Simulation summary

We ran r2SCAN meta-GGA on CaGa2Si2As2 in #166 and found that its volume of the unit cell (hexagonal axes) is 463.1 Å³, its number of formula units Z is 3 and its volume per atom is 22.05 Å³. We ran PET-MAD-S 1.6 (machine-learned potential) on WRu in #146 and found that its conventional cell volume (hexagonal axes) is 359.6 Å³ and its number of atoms in the cell is 24. When YScZn4 in #12 is calculated with DFT (PBEsol), the conventional cell volume is 211.0 Å³ and the number of formula units Z is 2. When AlB2-type TiB2 is calculated with TM, the volume of the conventional unit cell (3 atoms) is 25.30 Å³. When BeCu2 in #139 is calculated with DFT (PBEsol), the unit cell volume (6 atoms) is 60.36 Å³ and the volume per atom is 10.06 Å³. When ZrCdGa2 in #123 is calculated with r2SCAN meta-GGA, the unit cell volume is 72.88 Å³ and the number of atoms in the cell is 4. We ran MACE-MPA-0 (machine-learned potential) on Nb2S3 in #12 and found that its cell volume V is 362.0 Å³ and its number of atoms in the cell is 20. We ran r2SCAN meta-GGA on Fe5Ir7 in #65 (remark: not the ground state) and found that its unit cell volume (24 atoms) is 323.3 Å³. When RuFeO3 in R3c is calculated with GAM (remark: doubtful: the cell isn't fully relaxed), the volume of the unit cell (hexagonal axes, 30 atoms) is 327.0 Å³. We ran LAK on Ta2SiGe in #47 and found that its volume of the unit cell is 66.35 Å³ and its number of formula units Z is 1. We ran DFT (PBEsol) on CaCuP in P63/mmc and found that its cell volume (Z = 2) is 107.0 Å³ and its volume per atom is 17.84 Å³. We ran r2SCAN meta-GGA on Ga2AlN3 in I-4m2 and found that its volume of the unit cell (Z = 2) is 132.6 Å³ and its volume per atom is 11.05 Å³. We ran r2SCAN+rVV10 on La3Te2S2 in #199 and found that its cell volume is 780.9 Å³ and its number of formula units Z is 4. We ran PBE+D3(BJ) on CuPt-ordered Ga0.5Al0.5As and found that its cell volume (hexagonal axes, 12 atoms) is 276.4 Å³. When RbCdSbBr6 in #149 is calculated with DFT (PBEsol), the cell volume V (9 atoms) is 336.3 Å³. We ran PET-OMat-S (machine-learned potential) on MgIrSn2 in Cmcm and found that its cell volume V is 334.4 Å³ and its number of formula units Z is 4. We ran DFT-LDA on K2PbTa2O7 in I4/mmm and found that its volume of the unit cell (24 atoms) is 333.4 Å³. When Mo2NbSi2 in #127 is calculated with r2SCAN+SOC, the unit cell volume is 147.8 Å³ and the number of formula units Z is 2. When MnAuAl4 in #97 is calculated with DFT (PBE), the cell volume is 197.2 Å³ and the number of atoms in the cell is 12. When HfCr2N in #65 is calculated with mBEEF, the unit cell volume is 95.82 Å³ and the number of atoms in the cell is 8. We ran r2SCAN+U on FeTiO3 in #2 and found that its cell volume V is 106.2 Å³, its number of atoms in the cell is 10 and its volume per atom is 10.62 Å³. When GaPO4 in #82 is calculated with DFT (PBEsol), the conventional cell volume is 180.8 Å³, the number of atoms in the cell is 12 and the volume per atom is 15.07 Å³. We ran PET-OMat-S (machine-learned potential) on ZrTiGe in #139 and found that its unit-cell volume (12 atoms) is 217.9 Å³. We ran r2SCAN meta-GGA on BeSi2As2 in #119 and found that its unit cell volume (20 atoms) is 383.6 Å³.